Simulation summary

| crystal | symmetry | theory | result |
|---|---|---|---|
| Hf$_3$CaB$_8$ | P6/mmm | DFT-LDA | bulk modulus B 227 GPa |
| ordered In$_{0.25}$Ga$_{0.75}$Te$_{0.75}$Se$_{0.25}$ | P3m1 | r2SCAN+D3(BJ) | effective mass of electrons 0.29 mₑ |